Pb2Ti3O8 in C2/m, point defect Al_Ti, 2a site (0, 0, 0), most favorable growth conditions for the defect / r2SCAN+rVV10 with HSE06 band edges / energy of formation for net charge +1 with the electron chemical potential at the VBM 0.75 eV
V3AlC2 in P63/mmc / DFT-r2SCAN / ωp 3.4 eV / square root of the mean-square Fermi velocity 0.33 ×10⁶ m/s / ħω_ln 42 meV / ħω̄_2 52 meV / electron-phonon coupling constant λ times mean square phonon energy 730 meV² / phonon energy at which the cumulative electron-phonon coupling λ(ω) reaches half its total 36 meV
amorphous ZrO2, point defect S_Zr / DFT-HSE06 (remark: this method failed its lab check; a learned potential made the glass) / std. dev. of the +2/+1 charge transition level (above VBM, over sites) 0.38 eV / std. dev. of the +1/0 charge transition level (above VBM, over sites) 0.29 eV / std. dev. of the 0/-1 charge transition level (above VBM, over sites) 0.26 eV / std. dev. of the +2/0 charge transition level (above VBM, over sites) 0.31 eV
PdPt2Ga2 in R-3m / DFT-r2SCAN / volume per atom 14.9 Å³ per atom
Ta2NiS5 in Cmcm / r2SCAN + SOC (remark: The undoped crystal's own electrons and holes change the coefficient by 10 μV/K or more up to 10²⁰ per cm³ at 300 K, up to 10²⁰ at 600 K and up to 10²¹ at 900 K, and the second set's often at heavier doping and lower temperature too. Those values, of which some even have their sign reversed, hang on the gap, and on giving electrons and holes the same relaxation time. r2SCAN usually makes a gap too narrow. HSE06 gives these bands a gap of 0.46 eV) / intrinsic σ/τ along c at room temperature 2.3 ×10¹⁸ per Ω m s / intrinsic σ/τ along c at 600 K 5.1 ×10¹⁸ per Ω m s / intrinsic σ/τ along c at 900 K 7.1 ×10¹⁸ per Ω m s
Fr2CeCuCl6 in Fm-3m / r2SCAN+U / effective density of states for holes at room temperature 1.6e+21 cm⁻³ / energy separation to the next valence band of the same spin 0.00 eV / energy separation between the spin-up and spin-down valence-band maxima 0.00 eV
CuGaSeS in I212121 / DFT-r2SCAN / na 2.894 / index of refraction for b-polarized light 2.885 / nc 2.890
ZrSnS4 in I-4 / DFT-PBEsol / second-order elastic constant C33 26.79 GPa / second-order elastic constant C44 9.04 GPa / Poisson's ratio (Hill) 0.267 / vL (polycrystal) 2.310 km/s / vt (polycrystal) 1.303 km/s / Debye temperature from elastic constants 142.1 K
Sr3Pd20P6 in Fm-3m / DFT-r2SCAN / reflectance at 450 nm 42 % / reflectance at 550 nm 49 % / reflectance at 633 nm 53 % / reflectance at 650 nm 53 %
W4O7 in Fd-3m / r2SCAN+U / ρ_calc 11.60 g/cm³ / formation energy ΔEcp relative to the most competing phases 135 meV per atom
BaAg2GeS4 in I-42m, hole transport / HSE06 + SOC / thermoelectric power at 900 K and a carrier density of 1e+18 cm⁻³ 574 μV/K / thermoelectric power at 900 K and a carrier density of 1e+19 cm⁻³ 377 μV/K / thermoelectric power at 900 K and a carrier density of 1e+20 cm⁻³ 194 μV/K / thermoelectric power at 900 K and a carrier density of 1e+21 cm⁻³ 93 μV/K
GdTiO3 in Pnma / PBEsol+U / high-frequency relative permittivity 5.80 / lattice contribution to the permittivity ε_latt 14.9 / refraction index 2.41 / birefringence 0.046 / sub-gap reflectivity R 0.171 / electronic polarisability 8.64 Å³ per formula unit
Cs2KNiF6 in I4/mmm / r2SCAN+U / F 2p electron count per atom (filled states) 5.7 / DOS-weighted average of E − E_VBM over occupied F 2p states -2.34 eV
CaMgF4 in C2/c / DFT-r2SCAN / strongest IR peak position 454 cm^-1 / absolute infrared intensity of the most intense band 263 km/mol / infrared intensity sum 1630 km/mol / highest infrared-active longitudinal optical mode frequency 584 cm^-1
BaGdCuSeS2 in Cmcm / r2SCAN+rVV10 / total magnetic moment per atom 0.00 μB/atom
NiPt3Co4 in C222 / DFT-HSE06 (remark: doubtful: the cell isn't fully relaxed) / volume per atom 13.6 Å³ per atom
SiS in Cmc21 / HSE06 + SOC / Seebeck coefficient α at 600 K without doping -141 μV/K / Seebeck coefficient α at 900 K without doping -117 μV/K
Li5Sn2 in R-3m / DFT-r2SCAN / interband imaginary permittivity ε″ at 3 eV 16 / interband imaginary permittivity ε″ at 5 eV 5.0
Cs3PdF6 in P4/mnc / DFT-r2SCAN / effective mass of holes in the a–b plane 42 m_0
BaCdAsF in P4/nmm, uniaxial strain ∥ [001]: +1.5% / DFT-HSE06 / computed Eg (direct) 1.753 eV / orientationally averaged effective hole mass (harmonic average) 0.413 m_0
Zr2O in P-3m1 / HSE12 / near-Fermi-level density of states (DOS, window half-width ≈ 0.2 eV) 0.219 states/eV per atom / average electron speed at the Fermi level 7.468 10⁵ m/s
C18H24Au2Cl2N8P2 in P-1 / r2SCAN+rVV10 / elastic constant C11 19.5 GPa / elastic constant C12 8.5 GPa / elastic constant C13 9.0 GPa / elastic constant C22 15.9 GPa / elastic constant C23 12.9 GPa / elastic constant C33 17.9 GPa
quadruple perovskite SrCu3Ti4O12 / r2SCAN+U / computed smallest valence-to-conduction band separation at the same k-point 2.00 eV
Ni4Cd3Al in I4/mmm / DFT-HSE06 / E_f -0.12 eV/atom